Simulation summary

Ba3YInSb4 (barium yttrium indium antimonide) (Pnma, No. 62) was studied in r²SCAN, where its volume of the conventional unit cell (36 atoms) equals 1368 Å³.

Within PET-OMAD-S (machine-learned potential), KGeP (R3m) is found to have a volume of the conventional unit cell (hexagonal axes) of 222.7 Å³ and a number of formula units Z of 3.

BaMo2O6 (barium molybdenum oxide) (Cmcm, No. 63) was studied in r²SCAN, where its volume of the conventional unit cell equals 502.2 Å³, its number of formula units Z equals 4 and its volume per atom equals 13.95 Å³.

Within r²SCAN, intermetallic Cd2AuAg (Fm-3m, No. 225) is found to have a volume of the conventional unit cell of 299.3 Å³ and a number of formula units Z of 4.

Within r²SCAN, VWO4 (vanadium tungsten oxide) (C2/m, No. 12) is found to have a volume of the conventional unit cell (24 atoms) of 253.9 Å³ and a volume per atom of 10.58 Å³.

Sr2YNbO6 (P21/c) was studied in HSE06, where its volume of the conventional unit cell equals 279.8 Å³ and its number of atoms in the cell equals 20.

Within MS0, K2AlF5 (P4/mmm) is found to have a volume of the conventional unit cell of 130.4 Å³, a number of atoms in the cell of 8 and a volume per atom of 16.30 Å³.

Within PBE, LaPb2NbO6 (lanthanum lead niobium oxide) (Amm2, No. 38) is found to have a volume of the conventional unit cell of 373.5 Å³ and a number of formula units Z of 2.

Ga2Al3P4As (Imm2, No. 44) was studied in GFN1-xTB (tight binding), where its volume of the conventional unit cell equals 436.9 Å³, its number of atoms in the cell equals 20 and its volume per atom equals 21.85 Å³.

Within r2SCAN+SOC, Ti2WC2 (titanium tungsten carbide) (R3m, No. 160) is found to have a volume of the conventional unit cell (hexagonal axes, Z = 3) of 173.8 Å³ and a volume per atom of 11.59 Å³.

Within PBEsol, HfNb3C4 (Pm-3m) is found to have a volume of the conventional unit cell of 90.19 Å³, a number of formula units Z of 1 and a volume per atom of 11.27 Å³.

Li3CeSb2 (P-3m1) was studied in r²SCAN, where its volume of the conventional unit cell equals 136.7 Å³ and its number of formula units Z equals 1.

α-quartz GeO2 (P3121) was studied in PBE, where its volume of the conventional unit cell equals 129.3 Å³, its number of formula units Z equals 3 and its volume per atom equals 14.37 Å³.

Cu6TaNbSe8 (copper tantalum niobium selenide) (P-42m, No. 111) was studied in PBEsol, where its volume of the conventional unit cell equals 352.2 Å³ and its number of atoms in the cell equals 16.

SrZnO2 (strontium zinc oxide) (R-3m, No. 166) was studied in r²SCAN, where its volume of the conventional unit cell (hexagonal axes) equals 225.0 Å³ and its number of atoms in the cell equals 12.

H2TaNbS6 (R3, No. 146) was studied in PBE+D3(BJ), where its volume of the conventional unit cell (hexagonal axes) equals 481.9 Å³ and its number of formula units Z equals 3.